Computed values

formula; symmetry; method; result
AlInGa2O4F4; Amm2; DFT-PBEsol; "density 4.812 g/cm³; mean distance to the nearest neighbour 1.889 Å; lattice constant a 3.877 Å; lattice constant b 6.765 Å; lattice constant c 11.08 Å; mean distance from Ga to its 5 nearest neighbours 1.909 Å"
Fe₂Li₂O₃; C2, no. 5; r2SCAN+U+rVV10; "density 4.48 g/cm³; energy above competing phases 91 meV/atom"
TiWN3; Cmcm; DFT-r2SCAN; "density 9.26 g/cm³; cohesive energy 6.31 eV/atom; states at Fermi level 0.27 per eV per atom"
Ta₂NdRbO₆; P4mm, no. 99; DFT-r2SCAN; "density 6.82 g/cm³; energy above competing phases 95 meV/atom; states at Fermi level 0.14 per eV per atom"